Simulation summary

Q: What does r2SCAN+rVV10 give for PmErIn2Te4 (space group P2/m)?
A: The cell volume (Z = 1) is 268.3 Å³.

Task: estimate the DFT-PBEsol result for Cs₂KOBr (space group P4/mmm).
Answer: unit cell volume (Z = 1) 172.3 Å³